According to SevenNet-0 (machine-learned potential), Nb4Co7Ge6 in Im-3m has a unit cell volume (Z = 2) of 457.6 Å³.
According to r²SCAN, BaHgO2 in P63/mmc has a unit cell volume (16 atoms) of 375.5 Å³.
According to HSE, SrLaZnIn in F-43m has a unit cell volume of 485.7 Å³, a number of formula units Z of 4 and a volume per atom of 30.35 Å³.
At the GGA-PBEsol level, Ru7Al in Fm-3m shows a unit cell volume (32 atoms) of 430.1 Å³ and a volume per atom of 13.44 Å³.
According to PET-OMat-S (machine-learned potential), ordered Hf0.5Zr0.5N in P-6m2 has a unit cell volume of 48.85 Å³, a number of atoms in the cell of 4 and a volume per atom of 12.21 Å³.
According to SevenNet-l3i5 (machine-learned potential), ordered Mg1.5Zn0.5GeO4 in R-3m has a unit cell volume (hexagonal axes) of 440.9 Å³ and a number of atoms in the cell of 42.
At the GGA-PBE level, K3Cl2Br in Immm shows a unit cell volume of 410.8 Å³ and a number of formula units Z of 2.
At the rVV10 level, Cd5HgS6 in P1 shows a unit cell volume of 276.0 Å³ and a number of formula units Z of 1.